Calculated properties

UIrSi3 (space group I4mm), neutral antisite Si on the Ir sublattice, 25-atom cell, from the pure elements | r²SCAN (remark: doubtful) | energy of formation: 4.01 eV
Au2Ge3 (space group P63/mmc) | r²SCAN | Bader volume averaged over Au sites: 22.5 Å^3 | Bader volume averaged over Ge sites: 18.4 Å^3